Simulation summary

BaPt3Cu2 (space group P6/mmm, #191), neutral interstitial H, 36-site supercell by vdW-DF2 => D(E) averaged from about 0.4 eV below to about 0.4 eV above E_F 0.459 states/eV per atom
SrTe3O8 (space group P4_2/m, #84), C substituting for O, 8k position, fractional coordinates 0.19, 0.59, 0.19 by r2SCAN with HSE06 band edges (remark: further charges may be stable) => transition level ε(+4/+3) measured from the VBM 0.74 eV, transition level ε(+4/+3) measured down from the CBM 2.98 eV, transition level ε(+3/+2) measured from the VBM 1.02 eV, transition level ε(+3/+2) measured down from the CBM 2.70 eV, transition level ε(+2/+1) measured from the VBM 2.20 eV, transition level ε(+2/+1) measured down from the CBM 1.52 eV
SrCuP2 (space group Cmcm, #63) by r2SCAN => unscreened Drude ħω_p 5.62 eV, lowest principal unscreened plasma frequency 1.23 eV, lowest bulk plasmon energy 14.73 eV, total solar absorptance of an opaque surface 44 %, hyperbolic bandwidth 1.31 eV
TiAl2 (space group P6/mmm, #191) by SevenNet-l3i5 (machine-learned potential) => lowest optical-branch frequency at the BZ center (negative for an imaginary mode) 176.1 cm-1